Computed values

Pd3AgB in Pm-3m
functional: r²SCAN
imaginary dielectric function ε_2 (interband only) at 3 eV: 7.6
imaginary dielectric function ε_2 (interband only) at 5 eV: 4.0

Mn3FeB4 in Pm
functional: r²SCAN
remark: metallic, and in good metals electrons carry most of the heat
electronic thermal conductivity at 300 K from the Wiedemann–Franz law (PBEsol): 18 W/m-K
Pugh's ratio B/G: 1.23
longitudinal sound velocity: 8.56 km s⁻¹
transverse sound velocity: 5.34 km s⁻¹
Debye velocity: 5.89 km s⁻¹
θ_Debye: 867 K
minimum lattice thermal conductivity: 2.6 W/m-K

(11-20) YCo2Zn surface in R3m, 6.0-Å-thick slab
functional: r²SCAN
E_vac − E_F: 4.0 eV

BaCaOSe in P63mc, same cell size and shape as BaCaOS
functional: HSE
lowest zone-centre optic mode frequency (negative when imaginary): 50.69 cm⁻¹

TaNb2ReS8 in Imm2, neutral missing sulfur atom (V_{S}) (site 2 of 4), 24-atom simulation cell
functional: BEEF-vdW
density of states within about 0.4 eV of the Fermi energy: 0.269 states/eV per atom

NiAgIn4 in P4/mmm
functional: LDA
density of states within about 0.2 eV of the Fermi energy: 0.375 states/eV per atom

orthorhombic BeSiN2
functional: AFQMC on cohesion (against r2SCAN)
AFQMC correction to E_coh: 0.01 eV atom⁻¹

CrF3 in R-3c
functional: r2SCAN+U
shear modulus μ: 47 GPa
elastic modulus (E): 105 GPa

MnSeO3 in P21/c
functional: r2SCAN+U
maximum integrated spin magnetization within an atomic sphere: 4.19 μB
energy of the most stable non-altermagnetic spin configuration with respect to the most stable altermagnetic one: -1.4 meV per magnetic atom
measured: MnSeO3 (perovskite, Pnma): ordered moment 4.64 μB (for Mn, 2.6 K, neutron powder diffraction)

CaCdV2O7 in C2
functional: r²SCAN
calculated E_gap: 3.3 eV

Hg2Zn3Te5 in C2
functional: r²SCAN
calculated E_gap: 0.8 eV

La3Ga5ZrO14 in P321
functional: r²SCAN
bulk modulus K: 134 GPa

AuSn3Te2 in I4/mmm
functional: r2SCAN+rVV10
hyperbolic bandwidth: 0.00 eV
mean imaginary part of the interband dielectric function from 800 to 2500 nm: 48

CsK2LiCl4 in Cmcm
functional: r2SCAN+rVV10
E above hull: 17 meV/atom
cohesive energy per atom: 3.43 eV atom⁻¹
mass per unit volume: 2.47 g/cm3

Na2MoS4 in P21/m
functional: HSE
calculated E_gap: 1.9 eV

BeZn2Si3As6 in C2
functional: r²SCAN
mass per unit volume: 4.53 g/cm3
decomposition energy (negative if stable): 5 meV/atom
cohesive energy per atom: 3.44 eV atom⁻¹